Within DFT-r2SCAN, RaYbF5 [C2/c] is found to have an electron density-of-states effective mass of 30 m_e, a conduction-band effective DOS at room temperature of 4.2e+21 cm⁻³, a splitting between the lowest CB and the next like-spin CB of 0.00 eV, a valence-band density-of-states effective mass of 38 m_e, an effective density of states in the valence band at room temperature of 5.9e+21 cm⁻³ and a VB1–VB2 splitting in the spin channel of the VBM of 0.00 eV.